First-principles data

crystal  symmetry  method  result
HgCuSTe  P3m1  MACE-MPA-0 (machine-learned potential)  unit cell volume (Z = 1) 106.2 Å³
AgBiS  P1  PET-OMAD-S (machine-learned potential)  unit cell volume (Z = 2) 149.1 Å³
CaCu3Cr2Sb2O12  Pn-3  r2SCAN+U  conventional cell volume 415.6 Å³; number of atoms in the cell 40
RbV3W6Si18N36  P-6m2  r2SCAN  unit cell volume 814.1 Å³; number of atoms in the cell 64